Br1 I3 K4 (No. 221) was studied in PBE, where its theoretical energy gap equals 3.9 eV.
Within r2SCAN, B1 Eu1 H2 Rh4 (No. 65) is found to have an elastic shear modulus of 55 GPa and a Young's modulus (Y) of 146 GPa.
Ba1 O7 P2 Sr1 (No. 36) was studied in r2SCAN+rVV10, where its volumetric mass density equals 4.15 g/cm³ and its cohesive energy E_c equals 5.87 eV/atom.
Within r2SCAN+rVV10, Cl7 Cu2 Rb3 (No. 68) is found to have a max. atomic moment of 0.50 Bohr magnetons, a saturation magnetization of 0.00 T and an energy of the lowest non-ferromagnetic order relative to the ferromagnetic state of -77 meV per magnetic atom.